rhombohedral BiInF6 (R-3) / r²SCAN / highest polar longitudinal optical phonon frequency 541 cm^-1
CaMg2As2 (P-3m1) / r²SCAN / highest polar longitudinal optical phonon frequency 313 cm^-1